Simulation summary

When cubic VC (shear strain of +3.38% between the [110] and [001] directions) is calculated with HSE, the lowest optical phonon at the zone centre (negative if imaginary) is 553.2 cm⁻¹.

We ran PET-OMat-S (machine-learned potential) on Mg₃Y₆Cu₂Ni (Cmmm, No. 65) (biaxially strained by +1% in the (010) plane, cell otherwise fixed) and found that its lowest optical phonon at the zone centre (negative if imaginary) is 64.82 cm⁻¹.

When CsErS₂ (R3̄m, No. 166) ((0001) in-plane biaxial strain of -1.2%) is calculated with PET-OMat-S (machine-learned potential), the lowest optical phonon at the zone centre (negative if imaginary) is 51.88 cm⁻¹.

When CsRbPb₂STe₂ (Cm, No. 8) is calculated with r²SCAN, the lowest optical phonon at the zone centre (negative if imaginary) is 20.90 cm⁻¹, the mean electronic relative permittivity is 6.100 and the long-wavelength refractive index (mean over directions) is 2.470.

When PdCuSn₂ (Fm3̄m, No. 225) is calculated with r²SCAN, the lowest optical phonon at the zone centre (negative if imaginary) is 41.51 cm⁻¹.

We ran r2SCAN+rVV10 on VS₂ (R3̄m, No. 166) (remark: not the ground state; doubtful) and found that its lowest optical phonon at the zone centre (negative if imaginary) is 231.2 cm⁻¹.

We ran GGA-PBEsol on SnPtO₄ (I4₁md, No. 109) and found that its lowest optical phonon at the zone centre (negative if imaginary) is -51.16 cm⁻¹.

We ran MACE-MPA-0 (machine-learned potential) on YP₅ (P2₁/m, No. 11) ([010] axis strained by +1.6%, remaining dimensions unchanged) and found that its lowest optical phonon at the zone centre (negative if imaginary) is 88.66 cm⁻¹.

We ran HSE12s on YAg (Cmcm, No. 63) and found that its lowest optical phonon at the zone centre (negative if imaginary) is 86.54 cm⁻¹.

When Cs₂SnCl₂I₂ (I4/mmm, No. 139) (biaxially strained by +1.6% in the (100) plane, cell otherwise fixed) is calculated with HSE, the lowest optical phonon at the zone centre (negative if imaginary) is -99.09 cm⁻¹.

We ran GGA-PBEsol on MgGa₂HfO₆ (R3, No. 146) (uniaxially strained by +1.2% along [112̄0]) and found that its lowest optical phonon at the zone centre (negative if imaginary) is 139.2 cm⁻¹, its mean electronic relative permittivity is 4.326 and its long-wavelength refractive index (mean over directions) is 2.080.

We ran PET-MAD-S 1.6 (machine-learned potential) on Sc₂PtPd (Fm3̄m, No. 225) and found that its lowest optical phonon at the zone centre (negative if imaginary) is 69.36 cm⁻¹.

When Mg2CdZn2Se5 (Imm2) is calculated with GGA-PBEsol, the lowest optical phonon at the zone centre (negative if imaginary) is 37.69 cm⁻¹, the mean electronic relative permittivity is 6.270, the mean lattice thermal conductivity at 300 K is 6.108 W/(m K), the mean lattice thermal conductivity at 300 K with a single isotope of each element is 6.315 W/(m K) and the long-wavelength refractive index (mean over directions) is 2.504.

When ZnSiF₆ (Fm3̄m, No. 225) is calculated with GGA-PBEsol, the lowest optical phonon at the zone centre (negative if imaginary) is -67.76 cm⁻¹, the mean electronic relative permittivity is 2.045, the long-wavelength refractive index (mean over directions) is 1.430 and the birefringence (extraordinary less ordinary index) is 0.000.

We ran r²SCAN on FeNi₇ (Fm3̄m, No. 225) (constrained to the FePd₇ lattice) and found that its lowest optical phonon at the zone centre (negative if imaginary) is 83.44 cm⁻¹.

When Sr₄BiTe₂Br (I4/mmm, No. 139) is calculated with PET-OMat-S (machine-learned potential), the lowest optical phonon at the zone centre (negative if imaginary) is 42.84 cm⁻¹.